formula & symmetry & system & theory & calculated band gap [eV] \\
\hline
NiNb₃ & Pm3̄n, #223 & in the Nb₃Pt lattice & HSE06 & 0.00 \\
Pb₃ZrSr₄O₁₂ & P1̄, #2 & under biaxial strain of +1.6% in the (010) plane & PBEsol & 1.28 \\
K2MoH7 & C2/c & - & HSE06 & 1.76 \\
ScCu₂GdO₂Se₂ & P4mm, #99 & - & HSE06 & 2.11 \\
In2GaI3 & Immm & - & HSE06 & 1.51 \\
Pt₂PaLaGe₂ & P3̄m1, #164 & - & HSE06 & 0.00 \\
Tl2CuRhF6 & Fm-3m & - & HSE06 & 1.45 \\
TiHgTeO₆ & R3, #146 & - & HSE06 & 3.11 \\